CaBe2(BO3)2 (C2/c) was studied in DFT (r2SCAN), where its unit-cell volume (44 atoms) equals 416.7 Å³.
intermetallic Fe4Ni (R-3m) was studied in MEAM (force field), where its unit-cell volume (hexagonal axes, Z = 3) equals 174.8 Å³.
Within r²SCAN+D3(BJ)-ATM, Cd4Se3Te (P3m1) is found to have a unit-cell volume (8 atoms) of 240.0 Å³.
barium tin oxide (BaSnO2) (R3m) was studied in DFT (PBE) (remark: doubtful), where its unit-cell volume (hexagonal axes, Z = 3) equals 262.2 Å³.